Simulation summary

r2SCAN meta-GGA run on Se in place of Si at the interface of NiSi(001) on Si(001), 1.12×10¹⁴ per cm² (remark: a nearly equal site gives another shift; the contact is strongly strained; an idealized interface; this method failed its lab check) finished: energy relative to the main interface site (in place of Si, in the interior of Si) = 1.94 eV, energy relative to the main interface site (in place of Si, in the seventh atomic layer of Si) = 1.80 eV, energy relative to the main interface site (in place of Si, in the third atomic layer of Si) = 0.36 eV, energy relative to the main interface site (in place of Si, in the second atomic layer of Si) = 0.02 eV, energy relative to the main interface site (in place of Si, in the first atomic layer of Si) = 0.00 eV, energy relative to the main interface site (in place of Si, in the interior of NiSi) = 1.84 eV
r2SCAN meta-GGA run on Tl incorporated on Ge or Si sites at the boundary between the Ge layer and the underlying Si(001), at a coverage of 1.69 × 10¹⁴ atoms cm⁻² finished: energy relative to the main interface site (in place of Si, in the interior of Si) = 0.45 eV, energy relative to the main interface site (in place of Si, in the sixth atomic layer of Si) = 0.44 eV, energy relative to the main interface site (in place of Si, in the third atomic layer of Si) = 0.36 eV, energy relative to the main interface site (in place of Si, in the second atomic layer of Si) = 0.35 eV, energy relative to the main interface site (in place of Si, in the first atomic layer of Si) = 0.21 eV, energy relative to the main interface site (in place of Ge, in the first atomic layer of Ge) = 0.18 eV
r2SCAN meta-GGA run on Si in place of Ga or In at the interface of TiN(001) on In0.5Ga0.5As(001), 1.44×10¹⁴ per cm² (remark: a nearly equal site gives another shift; an idealized interface; this method failed its lab check on Si and Ge) finished: energy relative to the main interface site (in place of Ga, in the interior of In0.5Ga0.5As) = 0.53 eV, energy relative to the main interface site (in place of In, in the interior of In0.5Ga0.5As) = 0.46 eV, energy relative to the main interface site (in place of Ga, in the sixth atomic layer of In0.5Ga0.5As) = 0.38 eV, energy relative to the main interface site (in place of In, in the fourth atomic layer of In0.5Ga0.5As) = 0.05 eV, energy relative to the main interface site (in place of Ga, in the fourth atomic layer of In0.5Ga0.5As) = 0.11 eV, energy relative to the main interface site (in place of Ga, in the second atomic layer of In0.5Ga0.5As) = 0.00 eV
HSE06 hybrid DFT run on B in place of Ge or Si at the interface of PtSi(110) on Si0.5Ge0.5(111), 1.25×10¹⁴ per cm² (remark: an idealized interface; the same calculation in r2SCAN failed its lab check) finished: energy relative to the main interface site (in place of Si, in the interior of Si0.5Ge0.5) = 0.66 eV, energy relative to the main interface site (in place of Ge, in the third atomic layer of Si0.5Ge0.5) = 0.44 eV, energy relative to the main interface site (in place of Si, in the first atomic layer of PtSi) = 0.00 eV, energy relative to the main interface site (in place of Si, in the interior of PtSi) = 1.02 eV
r2SCAN meta-GGA run on Sn in place of Al, Ga or In at the interface of In0.5Al0.5P on In0.5Ga0.5P(001), 1.55×10¹⁴ per cm² finished: energy relative to the main interface site (in place of Ga, in the interior of In0.5Ga0.5P) = -0.03 eV, energy relative to the main interface site (in place of In, in the eighth atomic layer of In0.5Ga0.5P) = 0.04 eV, energy relative to the main interface site (in place of Ga, in the fourth atomic layer of In0.5Ga0.5P) = 0.00 eV, energy relative to the main interface site (in place of Ga, in the second atomic layer of In0.5Ga0.5P) = 0.00 eV, energy relative to the main interface site (in place of Al, in the first atomic layer of In0.5Al0.5P) = 0.04 eV, energy relative to the main interface site (in place of In, in the first atomic layer of In0.5Al0.5P) = 0.02 eV